Calculated properties

r2SCAN gives rubidium telluride in Pbcm, No. 57 a magnetic moment per formula unit of 0.00 μB.
r2SCAN+U gives Cs₂V₂ClF₅ in Amm2, No. 38 a magnetic moment per formula unit of 0.00 μB.
r2SCAN predicts that Bi2O2(C4O4) in C2/m has a magnetic moment per formula unit of 0.00 μB.
HSE06+D3 predicts that rock-salt magnesium selenide in Fm3̄m, No. 225 has a magnetic moment per formula unit of 0.00 μB.
PBEsol gives Pt₄CoNiCu₈ in P2/m, No. 10 (remark: another spin order may be lower) a magnetic moment per formula unit of 2.06 μB.
r2SCAN predicts that PmCrO₃ in Pnma, No. 62 (remark: 4f moments left out) has a magnetic moment per formula unit of 0.00 μB.
PBE predicts that Pt₂HfAl in P6₃/mmc, No. 194 has a magnetic moment per formula unit of 0.00 μB.
r2SCAN+U predicts that InNbWO6 in Ima2 has a magnetic moment per formula unit of 0.00 μB.
r2SCAN0 gives PbSiO3 in P2/c a magnetic moment per formula unit of 0.00 μB.
PBEsol gives L11 CuNi in R3̄m, No. 166 (remark: doubtful) a magnetic moment per formula unit of 0.00 μB.
RPBE gives Cr₅Si₃ in I4/mcm, No. 140 (remark: in its own antiferromagnetic order) a magnetic moment per formula unit of 0.00 μB.
r2SCAN+U predicts that Ac₃CoO₆ in Cmc2₁, No. 36 has a magnetic moment per formula unit of 4.0 μB.